Calculated properties

Ge2SiSn (#26) / PBEsol+D3(BJ) / conventional cell volume 193.2 Å³ / number of formula units Z 2
AsP (#160) / r²SCAN+rVV10 / unit cell volume (hexagonal axes) 162.8 Å³ / number of formula units Z 3 / volume per atom 27.13 Å³
Ag2Pd5 (#15) / PET-MAD-S 1.6 (machine-learned potential) / unit cell volume (28 atoms) 438.0 Å³ / volume per atom 15.64 Å³
AgCuGeHgSe4 (#5) / PET-OMat-S (machine-learned potential) / volume of the unit cell (Z = 2) 410.8 Å³
BeHg3S4 (P-43m) / TPSSh / volume of the conventional unit cell 183.3 Å³ / number of atoms in the cell 8 / volume per atom 22.92 Å³
BiCu3 (#225) / DFT (PBEsol) / unit-cell volume (16 atoms) 250.0 Å³
Al7Ir (#65) / SG4 / volume of the unit cell (Z = 2) 241.1 Å³
GeSi2V5 (#140) / r2SCAN meta-GGA / unit cell volume (32 atoms) 423.7 Å³ / volume per atom 13.24 Å³
Sr4ZnSi3 (Pmm2) / r2SCAN meta-GGA / volume of the conventional unit cell (Z = 1) 230.4 Å³
GeO8Si3 (#12) / rigid-ion Morse (force field) / volume of the conventional unit cell 206.6 Å³ / number of formula units Z 2
TaRuAs (F-43m) / PET-OMat-S (machine-learned potential) / cell volume V 213.5 Å³ / number of atoms in the cell 12 / volume per atom 17.79 Å³
ordered LiCl0.25I0.75 (#156) / MACE-MPA-0+D3(BJ) (machine-learned potential) / volume of the conventional unit cell 224.9 Å³ / number of atoms in the cell 8
alpha-IrV / DFT-LDA / conventional cell volume 104.7 Å³ / number of formula units Z 4 / volume per atom 13.09 Å³
CeO6ScY2 (#2) / r²SCAN+U / unit-cell volume 294.8 Å³ / number of atoms in the cell 20 / volume per atom 14.74 Å³
Br3PSr3 (#221) / PET-OMAD-S+D3(BJ) (machine-learned potential) / volume of the unit cell (Z = 1) 220.8 Å³
Be3Cd4SeTe6 (#160) / PET-MAD-S 1.6 (machine-learned potential) / volume of the unit cell (hexagonal axes, 42 atoms) 1206 Å³
Ba3O3Sr (#221) / r2SCAN meta-GGA / unit-cell volume (7 atoms) 162.9 Å³
HfZr2WN4 (P2/m) / PET-OMat-S (machine-learned potential) / unit cell volume 91.82 Å³ / number of atoms in the cell 8 / volume per atom 11.48 Å³
Fe2Ti3Zn (#123) / r²SCAN+rVV10 / volume of the unit cell 80.31 Å³ / number of formula units Z 1
KLi2RbSe2 (#99) / WC / cell volume V 150.8 Å³ / number of formula units Z 1
AgRu3 (#139) / r2SCAN meta-GGA / conventional cell volume 114.2 Å³ / number of formula units Z 2
C10H10CdCl4N2 (#15) / r²SCAN+rVV10 / volume of the unit cell 1239 Å³ / number of atoms in the cell 108
Ag6BiLi11NaSb5 (#115) / r2SCAN meta-GGA / unit cell volume (24 atoms) 447.4 Å³
LaPaSe4 (#166) / r²SCANh / unit cell volume (hexagonal axes, Z = 3) 499.9 Å³
Pb4STe3 (#221) / revTPSS / cell volume V 259.2 Å³ / number of formula units Z 1
lanthanum sulfide iodide (LaSI) (#166) / r²SCAN+rVV10 / volume of the conventional unit cell (hexagonal axes) 632.9 Å³ / number of formula units Z 6
Bh CoPt (P-6m2) / DFT (PBEsol) / cell volume (2 atoms) 26.19 Å³
LaSbTe (#129) / DFT-LDA / unit cell volume (Z = 2) 175.9 Å³
B2CrSiW4 (#140) / DFT (PBEsol) / cell volume 381.1 Å³ / number of formula units Z 4
ordered In0.6Al0.4P0.6As0.4 (#160) / HSE06 hybrid DFT / volume of the conventional unit cell (hexagonal axes, 30 atoms) 736.9 Å³
BaPbSe6Ta2 (#123) / r2SCAN meta-GGA / conventional cell volume 261.2 Å³ / number of formula units Z 1
ordered In0.5Ga0.5Sb (#8) / DFT (PBEsol) / cell volume V (8 atoms) 252.6 Å³